Computed values

Task: estimate the r²SCAN+U result for BiFeSbO6 (space group P312) (at 600 K) (remark: metallic, and in good metals electrons carry most of the heat; the lattice part leaves out scattering by electrons, so may be too high).
Answer: κ_lat (a axis) 2.9 W/m·K, κ_ph ∥ b 2.9 W/m·K and c-axis lattice thermal conductivity 2.2 W/m·K